{"formula": "Ru6CoSi7", "sg": "P4/mmm", "xc": "hybrid DFT (HSE06)", "lowest optical phonon at the zone centre (negative if imaginary) [cm⁻¹]": 45.06}
{"formula": "B4Al3NP6", "sg": "R3m, rhombohedral", "xc": "SevenNet-0 (machine-learned potential)", "lowest optical phonon at the zone centre (negative if imaginary) [cm⁻¹]": 46.98}